LaCoGa5 (space group No. 123)
functional: PET-OMat-S (machine-learned potential)
unit cell volume (7 atoms): 132.6 Å³

Cs2HfI6 (space group No. 225)
functional: PBE
unit cell volume: 1732 Å³
number of formula units Z: 4
volume per atom: 48.11 Å³

RbNa5O3 (space group No. 119)
functional: r2SCAN
unit cell volume (Z = 4): 667.1 Å³
volume per atom: 18.53 Å³

Al4SiC2 (space group No. 156)
functional: r2SCAN
unit cell volume (Z = 11): 1034 Å³
volume per atom: 13.43 Å³

W2NiPt (space group No. 123)
functional: r2SCAN
unit cell volume: 57.27 Å³
number of atoms in the cell: 4

InAl4P3As2 (space group No. 119)
functional: r2SCAN
cell volume (20 atoms): 448.3 Å³

YSmCuO4 (space group No. 107)
functional: MACE-MPA-0 (machine-learned potential)
volume of the conventional unit cell: 182.9 Å³
number of atoms in the cell: 14

Ti2Pd3Pt3 (space group No. 166)
functional: r2SCAN
unit cell volume (hexagonal axes): 357.6 Å³
number of formula units Z: 3

ZnAl4Sb4S (space group No. 160)
functional: SevenNet-0 (machine-learned potential)
unit cell volume (hexagonal axes, Z = 3): 850.5 Å³

Pt3CoSiGe3 (space group No. 6)
functional: PBEsol
cell volume V: 119.4 Å³
number of formula units Z: 1

CSi3 (space group No. 115)
functional: GFN1-xTB (tight binding)
unit cell volume: 64.16 Å³
number of atoms in the cell: 4
volume per atom: 16.04 Å³

Zr3Pd2NiAl3 (space group No. 189)
functional: MACE-MPA-0 (machine-learned potential)
remark: doubtful: it relaxed to a cell whose proportions differ from the given one's by over 8%
volume of the unit cell: 155.6 Å³
number of formula units Z: 1

Ca6SO2Br6 (space group P-31m)
functional: rVV10
unit cell volume: 375.5 Å³
number of formula units Z: 1

ZrAl2 (space group No. 191)
functional: r2SCAN
unit cell volume (3 atoms): 53.80 Å³

In3S2 (space group No. 12)
functional: r2SCAN
unit cell volume (Z = 2): 248.2 Å³

CdHgS2 (space group P-4m2)
functional: PBEsol
conventional cell volume: 100.4 Å³
number of formula units Z: 1